Calculated properties

r²SCAN+SOC run on orthorhombic TiTaMo₄ (space group Cmmm, no. 65), neutral Mo vacancy (site 2 of 2), 36 atoms per supercell, pure elements as reference (remark: doubtful: it includes the strain energy of another functional's geometry) finished: formation energy = 3.83 eV
r²SCAN shifted to the HSE06 gap run on cubic zinc selenide finished: static index of refraction (electronic only) = 2.46, electronic part of the relative permittivity (εel) = 6.06, real part of the complex refractive index at 589 nm = 2.63, direct absorption onset at α = 1 μm⁻¹ = 2.44 eV, calculated absorption threshold measured from the band-gap energy = 0.03 eV, direct absorption onset at α = 10 μm⁻¹ = 3.69 eV [experimental value: refractive index = 2.6 (cubic, single crystal, at 633 nm), electronic permittivity = 6.1 (300 K)]
r2SCAN run on monoclinic erbium orthoborate (space group C2/c, no. 15), T/K = 300 finished: κph = 5.7 W/mK, isotope-pure lattice thermal conductivity (LTC) = 5.8 W/mK, phonon thermal conductivity for a grain size of 100 nm = 3.1 W/mK, lattice contribution to the thermal diffusivity = 2.3 mm²/s, constant-volume heat capacity = 2.46 MJ/(m³ K), anharmonic linewidth/frequency (heat-capacity-weighted, %) = 2.2
RPBE run on Cd2Al2C (space group R-3m), (01-15) surface finished: O adsorption energy (RPBE) = -0.77 eV
r²SCAN+rVV10 run on orthorhombic rubidium tin trichloride (space group Pnma, no. 62) finished: Cl 3p-band center vs. VBM (occupied states) = -2.22 eV
r²SCAN+U run on orthorhombic AgCoPtO₄ (space group Imma, no. 74), (110) surface, outermost layer half a layer of Ag, subsurface O finished: occupied surface-state energy referenced to the valence band top = 0.30 eV, empty surface state depth below EC = 0.54 eV, mean of the two principal surface stresses (tension positive) = 0.5 N/m
r²SCAN with HSE06 band edges run on orthorhombic PZT 20/80 (space group Cmm2, no. 35), Al-for-Zr substitution (remark: further charges may be stable) finished: luminescence band width at 300 K for capture of an electron by the defect with charge 0 = 0.57 eV
r²SCAN+U run on TiO(SO4) (space group P4/n), (001) surface finished: surface ionisation energy = 9.33 eV